First-principles data

DFT-r2SCAN predicts that BiAsO4 in I41/a has a unit-cell volume (Z = 4) of 304.3 Å³. DFT-r2SCAN gives intermetallic YNb in P-6m2 a unit-cell volume (Z = 1) of 47.36 Å³. r2SCAN+rVV10 gives intermetallic Ba4Au3Ga in Pmm2 a cell volume V of 266.1 Å³ and a number of formula units Z of 1. r2SCAN+rVV10 gives GeOSe in P21/c a volume of the conventional unit cell of 260.5 Å³, a number of formula units Z of 4 and a volume per atom of 21.71 Å³. DFT-r2SCAN gives Li2BeSiO4 in I-42m a volume of the conventional unit cell of 138.1 Å³, a number of formula units Z of 2 and a volume per atom of 8.630 Å³. DFT-PBEsol predicts that CsCl-type TaMo has a unit cell volume (2 atoms) of 32.63 Å³. DFT-HSE06 gives Cd2HgZn3Se6 in P3m1 a volume of the conventional unit cell (12 atoms) of 312.9 Å³. DFT-r2SCAN gives 312 MAX phase Ti3C2Ge a conventional cell volume of 147.3 Å³ and a number of atoms in the cell of 12.